Calculated properties

With DFT (r2SCAN), we obtain for LuBiO4 in I41/amd, No. 141 a hole mass (harmonic mean over directions) of 0.747 m_e.
With HISS, we obtain for Al2Tl2SSe3 in P3m1 (-1% biaxial strain in the (0001) plane) a theoretical band gap of 0.4 eV.
With r²SCAN+rVV10, we obtain for P4/nmm WO3(001) on I41/a SrWO4(001) a work of separation of 0.834 J/m², a shortest distance across of 2.08 Å and an interface dipole of 0.479 eV.
Calculations on a neutral O vacancy (site 3 of 3) in BaZrSiO5 in C2/c (32-atom cell) with DFT (PBEsol) yield a theoretical widest gap near the Fermi level of 2.085 eV and a theoretical gap between filled and empty levels of 2.085 eV.